{"compound": "Ca2Sc3S6", "space_group": "#12", "method": "DFT (r2SCAN)", "unscreened plasma energy of free electrons [eV]": 2.67, "least unscreened plasma energy over polarisations [eV]": 2.35, "lowest plasmon [eV]": 1.15, "width of clear window above plasmon [eV]": 1.89, "sunlight absorbed by an opaque piece [%]": 75, "daylight through a 10 nm film [%]": 90}